## TaH (tantalum monohydride) (space group P4/nmm), element: H
PET-OMat, harmonic (on a structure that the potential relaxed and DFT didn't) results
upper-to-lower edge frequency ratio of the lowest phonon band gap (machine-learning potential, 1 if no gap): 4.87
zero-point energy from a machine-learned potential: 122.3 meV/atom
vibrational entropy at 298 K from a machine-learning potential: 40.0 J/(mol K)
harmonic phonon heat capacity at 298 K calculated with a machine-learned potential: 26.8 J/(mol K)
centroid of the H partial VDOS from a machine-learned force field (MLFF): 1186 cm⁻¹
single-axis rms vibrational amplitude of hydrogen at 298 K with a machine learning interatomic potential: 0.133 Å

## CsSbF6 (cesium hexafluoroantimonate) (space group P3m1)
a learned potential, harmonic, on a structure that the potential relaxed and DFT didn't results
upper-to-lower edge frequency ratio of the lowest phonon band gap (machine-learning potential, 1 if no gap): 1.77
zero-point energy from a machine-learned potential: 50.8 meV/atom
vibrational entropy at 298 K from a machine-learning potential: 268.8 J/(mol K)

## ZrTa2H3 (space group R-3m), element: H
a learned potential, harmonic, on a structure that the potential relaxed and DFT didn't results
upper-to-lower edge frequency ratio of the lowest phonon band gap (machine-learning potential, 1 if no gap): 4.84
zero-point energy from a machine-learned potential: 137.1 meV/atom
vibrational entropy at 298 K from a machine-learning potential: 111.0 J/(mol K)
centroid of the H partial VDOS from a machine-learned force field (MLFF): 1332 cm⁻¹
single-axis rms vibrational amplitude of hydrogen at 298 K with a machine learning interatomic potential: 0.125 Å

## NiC6Bi2 (space group R-3m)
PET-MAD, harmonic (on a structure that the potential relaxed and DFT didn't) results
upper-to-lower edge frequency ratio of the lowest phonon band gap (machine-learning potential, 1 if no gap): 1
zero-point energy from a machine-learned potential: 122.4 meV/atom
vibrational entropy at 298 K from a machine-learning potential: 173.7 J/(mol K)
harmonic phonon heat capacity at 298 K calculated with a machine-learned potential: 122.4 J/(mol K)

## ordered Hf0.75Zr0.25H (space group Cmmm), element: H
a learned potential, harmonic, on a structure that the potential relaxed and DFT didn't results
upper-to-lower edge frequency ratio of the lowest phonon band gap (machine-learning potential, 1 if no gap): 5.26
zero-point energy from a machine-learned potential: 132.4 meV/atom
vibrational entropy at 298 K from a machine-learning potential: 41.0 J/(mol K)
centroid of the H partial VDOS from a machine-learned force field (MLFF): 1301 cm⁻¹
single-axis rms vibrational amplitude of hydrogen at 298 K with a machine learning interatomic potential: 0.128 Å

## ScPtSi (space group P-62m)
a learned potential, harmonic, on a structure that the potential relaxed and DFT didn't results
upper-to-lower edge frequency ratio of the lowest phonon band gap (machine-learning potential, 1 if no gap): 1.07
zero-point energy from a machine-learned potential: 40.6 meV/atom
vibrational entropy at 298 K from a machine-learning potential: 86.4 J/(mol K)

## CoNiIrBe3 (space group Cmcm), element: Ni
a learned potential, harmonic, on a structure that the potential relaxed and DFT didn't results
upper-to-lower edge frequency ratio of the lowest phonon band gap (machine-learning potential, 1 if no gap): 1.55
zero-point energy from a machine-learned potential: 61.7 meV/atom
vibrational entropy at 298 K from a machine-learning potential: 120.0 J/(mol K)
centroid of the Ni partial VDOS from a machine-learned force field (MLFF): 222 cm⁻¹
single-axis rms vibrational amplitude of nickel at 298 K with a machine learning interatomic potential: 0.060 Å

## Ca2MgCd3 (space group P63/mmc)
a learned potential, harmonic, on a structure that the potential relaxed and DFT didn't results
upper-to-lower edge frequency ratio of the lowest phonon band gap (machine-learning potential, 1 if no gap): 1.12
zero-point energy from a machine-learned potential: 21.8 meV/atom
vibrational entropy at 298 K from a machine-learning potential: 253.2 J/(mol K)

## CsTc2As2 (space group I4/mmm)
a learned potential, harmonic, on a structure that the potential relaxed and DFT didn't results
upper-to-lower edge frequency ratio of the lowest phonon band gap (machine-learning potential, 1 if no gap): 1
zero-point energy from a machine-learned potential: 28.9 meV/atom
vibrational entropy at 298 K from a machine-learning potential: 185.5 J/(mol K)

## MgPd2Be (space group P4/mmm), element: Pd
a learned potential, harmonic, on a structure that the potential relaxed and DFT didn't results
upper-to-lower edge frequency ratio of the lowest phonon band gap (machine-learning potential, 1 if no gap): 1
zero-point energy from a machine-learned potential: 42.0 meV/atom
vibrational entropy at 298 K from a machine-learning potential: 110.0 J/(mol K)
centroid of the Pd partial VDOS from a machine-learned force field (MLFF): 138 cm⁻¹
single-axis rms vibrational amplitude of palladium at 298 K with a machine learning interatomic potential: 0.075 Å

## LuCuTe2 (space group P2/m)
PET-MAD, harmonic (on a structure that the potential relaxed and DFT didn't) results
upper-to-lower edge frequency ratio of the lowest phonon band gap (machine-learning potential, 1 if no gap): 1
zero-point energy from a machine-learned potential: 19.5 meV/atom
vibrational entropy at 298 K from a machine-learning potential: 180.0 J/(mol K)
harmonic phonon heat capacity at 298 K calculated with a machine-learned potential: 97.2 J/(mol K)

## TiMn2 (space group R-3m)
a learned potential, harmonic, on a structure that the potential relaxed and DFT didn't results
upper-to-lower edge frequency ratio of the lowest phonon band gap (machine-learning potential, 1 if no gap): 1
zero-point energy from a machine-learned potential: 39.4 meV/atom
vibrational entropy at 298 K from a machine-learning potential: 79.8 J/(mol K)

## K3ScBr6 (space group R-3)
a learned potential, harmonic, on a structure that the potential relaxed and DFT didn't results
upper-to-lower edge frequency ratio of the lowest phonon band gap (machine-learning potential, 1 if no gap): 1.13
zero-point energy from a machine-learned potential: 19.9 meV/atom
vibrational entropy at 298 K from a machine-learning potential: 471 J/(mol K)

## Li5GaSe4 (space group I-42m)
a learned potential, harmonic, on a structure that the potential relaxed and DFT didn't results
upper-to-lower edge frequency ratio of the lowest phonon band gap (machine-learning potential, 1 if no gap): 1.09
zero-point energy from a machine-learned potential: 43.5 meV/atom
vibrational entropy at 298 K from a machine-learning potential: 278 J/(mol K)

## Th2RuN3 (space group Immm), element: N
PET-MAD, harmonic, on a structure that the potential relaxed and DFT didn't results
upper-to-lower edge frequency ratio of the lowest phonon band gap (machine-learning potential, 1 if no gap): 1.03
zero-point energy from a machine-learned potential: 51.1 meV/atom
vibrational entropy at 298 K from a machine-learning potential: 159.6 J/(mol K)
centroid of the N partial VDOS from a machine-learned force field (MLFF): 417 cm⁻¹
average N force constant (MLIP): 166 N/m
single-axis rms vibrational amplitude of nitrogen at 0 K with a machine learning interatomic potential: 0.0579 Å

## LaNi5Sb3 (space group Cmcm), element: La
a learned potential, harmonic, on a structure that the potential relaxed and DFT didn't results
upper-to-lower edge frequency ratio of the lowest phonon band gap (machine-learning potential, 1 if no gap): 1
zero-point energy from a machine-learned potential: 28.9 meV/atom
vibrational entropy at 298 K from a machine-learning potential: 328.5 J/(mol K)
centroid of the La partial VDOS from a machine-learned force field (MLFF): 86 cm⁻¹
single-axis rms vibrational amplitude of lanthanum at 298 K with a machine learning interatomic potential: 0.109 Å

## LiBF4 (lithium tetrafluoroborate) (space group C2221)
a learned potential, harmonic, on a structure that the potential relaxed and DFT didn't results
upper-to-lower edge frequency ratio of the lowest phonon band gap (machine-learning potential, 1 if no gap): 1.1
zero-point energy from a machine-learned potential: 85.9 meV/atom
vibrational entropy at 298 K from a machine-learning potential: 132.6 J/(mol K)

## K2Cu9Se8 (space group C2/m), element: K
a learned potential, harmonic, on a structure that the potential relaxed and DFT didn't results
upper-to-lower edge frequency ratio of the lowest phonon band gap (machine-learning potential, 1 if no gap): 1.1
zero-point energy from a machine-learned potential: 24.8 meV/atom
vibrational entropy at 298 K from a machine-learning potential: 758 J/(mol K)
centroid of the K partial VDOS from a machine-learned force field (MLFF): 104 cm⁻¹

## NaLiV2O6 (space group C2)
PET-MAD, harmonic (on a structure that the potential relaxed and DFT didn't) results
upper-to-lower edge frequency ratio of the lowest phonon band gap (machine-learning potential, 1 if no gap): 1.1
zero-point energy from a machine-learned potential: 69.9 meV/atom
vibrational entropy at 298 K from a machine-learning potential: 214 J/(mol K)
harmonic phonon heat capacity at 298 K calculated with a machine-learned potential: 187 J/(mol K)

## NaBa2As (space group R-3m), element: Na
a learned potential, harmonic, on a structure that the potential relaxed and DFT didn't results
upper-to-lower edge frequency ratio of the lowest phonon band gap (machine-learning potential, 1 if no gap): 1
zero-point energy from a machine-learned potential: 15.8 meV/atom
vibrational entropy at 298 K from a machine-learning potential: 201.6 J/(mol K)
centroid of the Na partial VDOS from a machine-learned force field (MLFF): 75 cm⁻¹
single-axis rms vibrational amplitude of sodium at 298 K with a machine learning interatomic potential: 0.344 Å

## Pd5InP (space group P4/mmm)
PET-MAD, harmonic (on a structure that the potential relaxed and DFT didn't) results
upper-to-lower edge frequency ratio of the lowest phonon band gap (machine-learning potential, 1 if no gap): 1.21
zero-point energy from a machine-learned potential: 28.9 meV/atom
vibrational entropy at 298 K from a machine-learning potential: 245.7 J/(mol K)
harmonic phonon heat capacity at 298 K calculated with a machine-learned potential: 165.2 J/(mol K)

## Cu3ScSe3 (space group R-3)
a learned potential, harmonic, on a structure that the potential relaxed and DFT didn't results
upper-to-lower edge frequency ratio of the lowest phonon band gap (machine-learning potential, 1 if no gap): 1.04
zero-point energy from a machine-learned potential: 26.2 meV/atom
vibrational entropy at 298 K from a machine-learning potential: 265.3 J/(mol K)

## Y4HgTe3 (space group Pm-3m)
a learned potential, harmonic, on a structure that the potential relaxed and DFT didn't results
upper-to-lower edge frequency ratio of the lowest phonon band gap (machine-learning potential, 1 if no gap): 1
zero-point energy from a machine-learned potential: 21.7 meV/atom
vibrational entropy at 298 K from a machine-learning potential: 336.8 J/(mol K)

## Tl2AgCuS2 (space group Pccm), element: Cu
a learned potential, harmonic, on a structure that the potential relaxed and DFT didn't results
upper-to-lower edge frequency ratio of the lowest phonon band gap (machine-learning potential, 1 if no gap): 1
zero-point energy from a machine-learned potential: 19.8 meV/atom
vibrational entropy at 298 K from a machine-learning potential: 290.4 J/(mol K)
centroid of the Cu partial VDOS from a machine-learned force field (MLFF): 84 cm⁻¹
single-axis rms vibrational amplitude of copper at 298 K with a machine learning interatomic potential: 0.174 Å

## Ga4SnTeSe3 (space group Pnma)
a learned potential, harmonic, on a structure that the potential relaxed and DFT didn't results
upper-to-lower edge frequency ratio of the lowest phonon band gap (machine-learning potential, 1 if no gap): 1.06
zero-point energy from a machine-learned potential: 28.3 meV/atom
vibrational entropy at 298 K from a machine-learning potential: 333.0 J/(mol K)

## two-layer pseudowollastonite (calcium metasilicate) (CaSiO3)
a learned potential, harmonic, on a structure that the potential relaxed and DFT didn't results
upper-to-lower edge frequency ratio of the lowest phonon band gap (machine-learning potential, 1 if no gap): 1.02
zero-point energy from a machine-learned potential: 85.3 meV/atom
vibrational entropy at 298 K from a machine-learning potential: 85.5 J/(mol K)
lab value: standard entropy = 84.46 J/(mol K) (pseudowollastonite, 298 K)

## RbTlNi3S4 (space group Fmm2), element: Ni
PET-MAD, harmonic (on a structure that the potential relaxed and DFT didn't) results
upper-to-lower edge frequency ratio of the lowest phonon band gap (machine-learning potential, 1 if no gap): 1.06
zero-point energy from a machine-learned potential: 35.4 meV/atom
vibrational entropy at 298 K from a machine-learning potential: 315.0 J/(mol K)
harmonic phonon heat capacity at 298 K calculated with a machine-learned potential: 205.2 J/(mol K)
centroid of the Ni partial VDOS from a machine-learned force field (MLFF): 196 cm⁻¹

## CaRe2O6 (space group Pmc21)
a learned potential, harmonic, on a structure that the potential relaxed and DFT didn't results
upper-to-lower edge frequency ratio of the lowest phonon band gap (machine-learning potential, 1 if no gap): 1.23
zero-point energy from a machine-learned potential: 70.0 meV/atom
vibrational entropy at 298 K from a machine-learning potential: 164.7 J/(mol K)

## NaVH4 (space group P4/mmm)
PET-OMat, harmonic (on a structure that the potential relaxed and DFT didn't) results
upper-to-lower edge frequency ratio of the lowest phonon band gap (machine-learning potential, 1 if no gap): 1.58
zero-point energy from a machine-learned potential: 136.9 meV/atom
vibrational entropy at 298 K from a machine-learning potential: 66.6 J/(mol K)
harmonic phonon heat capacity at 298 K calculated with a machine-learned potential: 67.8 J/(mol K)

## KCa4B3O9 (space group Amm2)
a learned potential, harmonic, on a structure that the potential relaxed and DFT didn't results
upper-to-lower edge frequency ratio of the lowest phonon band gap (machine-learning potential, 1 if no gap): 1.25
zero-point energy from a machine-learned potential: 87.0 meV/atom
vibrational entropy at 298 K from a machine-learning potential: 313 J/(mol K)

## Sr2AsF (space group Pnma)
PET-MAD, harmonic (on a structure that the potential relaxed and DFT didn't) results
upper-to-lower edge frequency ratio of the lowest phonon band gap (machine-learning potential, 1 if no gap): 1.11
zero-point energy from a machine-learned potential: 28.4 meV/atom
vibrational entropy at 298 K from a machine-learning potential: 146.8 J/(mol K)
harmonic phonon heat capacity at 298 K calculated with a machine-learned potential: 94.4 J/(mol K)

## BaIn2Te4 (space group I422), element: Ba
PET-OMAD, harmonic (on a structure that the potential relaxed and DFT didn't) results
upper-to-lower edge frequency ratio of the lowest phonon band gap (machine-learning potential, 1 if no gap): 1
zero-point energy from a machine-learned potential: 17.0 meV/atom
vibrational entropy at 298 K from a machine-learning potential: 350.7 J/(mol K)
harmonic phonon heat capacity at 298 K calculated with a machine-learned potential: 170.8 J/(mol K)
centroid of the Ba partial VDOS from a machine-learned force field (MLFF): 69 cm⁻¹
single-axis rms vibrational amplitude of barium at 298 K with a machine learning interatomic potential: 0.138 Å